Simulation summary

At the r²SCAN+rVV10 level, electron self-trapping in KDyS2 (space group R-3m, #166) (remark: no self-trapped carrier was found) shows a polaron stabilization energy of 0.00 eV.